Compound  Symmetry  System  Theory  Result  measured
SrTi2Pt2  I4/mmm  -  DFT-PBEsol  lowest optical phonon frequency at Γ (imaginary shown as negative) 108.7 1/cm; phonon resistivity ρ_ph perpendicular to c at room temperature 17.14 μΩ·cm; phonon-limited resistivity along the c axis at room temperature 36.70 μΩ·cm; λ 0.211; electron mean free path at room temperature 9.193 nm  -
Ca2Pt3O8  C2/m  at T = 300 K  DFT-r2SCAN  median speed of the phonons responsible for heat conduction along the easiest heat-flow direction 2.1 km/s; τ_median of heat carriers along the axis of largest κ 22 ps  -
FeOF  P2_1  -  r²SCAN+U  formation energy from the elements -2.10 eV/atom  -
tetragonal BaTiO3 (100) covered by cubic antiperovskite Ca3PN (110), lattice match 2  -  -  r²SCAN+rVV10  work of interfacial separation 2.86 J m⁻²; minimum atom–atom distance between film and substrate 1.78 Å; interfacial dipole shift -2.33 eV  -
CrFeB3  Cmcm  -  DFT-r2SCAN  bulk modulus 245 GPa  -
Ni3Ir  Cmmm  -  DFT-r2SCAN  elastic modulus c11 404 GPa; elastic modulus c12 184 GPa; elastic modulus c13 131 GPa; elastic modulus c22 329 GPa; elastic modulus c23 203 GPa; elastic modulus c33 452 GPa  -
tetragonal CrB  -  -  DFT-r2SCAN  N(E_F) 0.47 per eV per atom  -
MgMn2O4  P1  -  r²SCAN+U  magnetisation μ_0M 0.85 T  MgMn2O4 (phase not stated): saturation moment per atom 0.029 μB (4.2 K, approximate)